Simulation summary

Q: What does PBEsol give for rhombohedral AgLaO2 [R-3m]?
A: The ρ is 6.11 g/cm3.